formula & symmetry & functional & remark & ΔEf [eV per atom] & observed \\
\hline
Zr3TeSe2 & R32 & DFT-PBEsol & - & -1.27 & - \\
LaSc2Ge3 & P21/c & DFT-r2SCAN & - & -0.84 & - \\
rhombohedral In2TeSe2 & #166 & DFT-r2SCAN & - & -0.54 & - \\
tetragonal ScTiV2P2 & #107 & DFT (LDA) & doubtful: it includes the strain energy of another functional's geometry & -1.16 & - \\
TiGe3Te8 & P2 & DFT-HSE06 & - & -0.08 & - \\
YZr2N3 & P-3m1 & DFT-HSE06 & - & -1.86 & - \\
tetragonal MnFe4B2P & #140 & DFT-r2SCAN & - & -0.32 & - \\
orthorhombic CuSb2 & #58 & DFT-r2SCAN & - & 0.09 & - \\
cubic AcPd4Cd & #216 & DFT-r2SCAN & - & -0.65 & - \\
tetragonal SrEuH2Br2 & #99 & DFT-r2SCAN & - & -1.58 & - \\
orthorhombic NGO & - & HSE06+D3 & - & -2.88 & - \\
rhombohedral Zr2Ni3Sn2 & #160 & DFT-r2SCAN & - & -0.57 & - \\
monoclinic Mg5ZnO6 & #12 & DFT-r2SCAN & - & -2.73 & - \\
rhombohedral Bi2SnTe4 & #166 & r²SCAN+rVV10 & - & -0.28 & formation enthalpy -170.5 kJ/mol (298 K, EMF) \\
1T-titanium ditelluride & #164 & r²SCAN+D4 & - & -0.83 & formation enthalpy -50.9 kcal/mol \\
orthorhombic CdZn4Te4S & #44 & r²SCAN+rVV10 & - & -0.59 & - \\
cubic zinc telluride & #216 & HSE06+D3 & - & -0.53 & formation enthalpy -120 kJ/mol (zincblende (B3), 298 K) \\
rhombohedral La4C2Se & #166 & r²SCAN+rVV10 & - & -0.79 & - \\
tetragonal CsAgH2 & #122 & DFT-r2SCAN & - & -0.13 & - \\
Y6Ni2Ag & Immm & DFT-r2SCAN & - & -0.24 & - \\
monoclinic C10H14N2O6S2 & #14 & r²SCAN+rVV10 & - & -0.48 & - \\
monoclinic Nb2V5Mo5 & #12 & DFT-r2SCAN & - & -0.08 & - \\
tetragonal Ba5AgZn4 & #123 & DFT-PBEsol & - & -0.14 & - \\
AlAu2Cu9 & P-3m1 & r²SCAN+D4 & - & -0.07 & - \\